First-principles data

SrYbZn₂O₂S₂ (space group P3m1) | DFT (r2SCAN) | Drude plasma frequency: 0.85 eV | square root of the mean-square Fermi velocity: 1.55 ×10⁵ m/s | ρ·λ: 250 ×10⁻¹⁶ Ω m² | ω_p,min: 0.46 eV | max. plasma freq.: 0.98 eV | figure of merit ρλ along the optimal transport axis: 181 ×10⁻¹⁶ Ω m²
SrSc₄S₆ (space group Cmcm) | DFT (r2SCAN) | Drude plasma frequency: 2.57 eV | square root of the mean-square Fermi velocity: 3.56 ×10⁵ m/s | ρ·λ: 28.6 ×10⁻¹⁶ Ω m² | ω_p,min: 0.82 eV | max. plasma freq.: 3.33 eV | figure of merit ρλ along the optimal transport axis: 18.2 ×10⁻¹⁶ Ω m²
Sr₈Ni (space group Fm-3m) | DFT (r2SCAN) | Drude plasma frequency: 2.71 eV | square root of the mean-square Fermi velocity: 4.87 ×10⁵ m/s | ρ·λ: 34.2 ×10⁻¹⁶ Ω m² | current spin polarisation P: 17 %
TiV₄W₃ (space group P4/mmm) | DFT (r2SCAN) | Drude plasma frequency: 6.31 eV | square root of the mean-square Fermi velocity: 4.73 ×10⁵ m/s | ρ·λ: 6.49 ×10⁻¹⁶ Ω m² | ω_p,min: 6.31 eV | max. plasma freq.: 6.32 eV | figure of merit ρλ along the optimal transport axis: 6.41 ×10⁻¹⁶ Ω m²
CuAu12Zn3 (space group P4/mmm) | DFT (r2SCAN) | Drude plasma frequency: 7.29 eV | square root of the mean-square Fermi velocity: 10.7 ×10⁵ m/s | ρ·λ: 10.2 ×10⁻¹⁶ Ω m² | ω_p,min: 7.27 eV | max. plasma freq.: 7.30 eV | figure of merit ρλ along the optimal transport axis: 10.1 ×10⁻¹⁶ Ω m²
V₆O₁₁ (space group Cmcm) | r2SCAN+U | Drude plasma frequency: 0.19 eV | square root of the mean-square Fermi velocity: 1.03 ×10⁵ m/s | ω_p,min: 0.12 eV | max. plasma freq.: 0.26 eV | figure of merit ρλ along the optimal transport axis: 838 ×10⁻¹⁶ Ω m² | current spin polarisation P: 100 %
La₆SbP₂Te₃ (space group C2/m) | r2SCAN+rVV10 | Drude plasma frequency: 2.49 eV | square root of the mean-square Fermi velocity: 4.44 ×10⁵ m/s | ρ·λ: 37.4 ×10⁻¹⁶ Ω m² | ω_p,min: 2.16 eV | max. plasma freq.: 2.89 eV | figure of merit ρλ along the optimal transport axis: 27.8 ×10⁻¹⁶ Ω m²
YFe2Ga3 (space group Cmcm) | DFT (r2SCAN) | Drude plasma frequency: 1.84 eV | square root of the mean-square Fermi velocity: 2.06 ×10⁵ m/s | ρ·λ: 33.8 ×10⁻¹⁶ Ω m² | ω_p,min: 1.74 eV | max. plasma freq.: 2.00 eV | figure of merit ρλ along the optimal transport axis: 29.7 ×10⁻¹⁶ Ω m²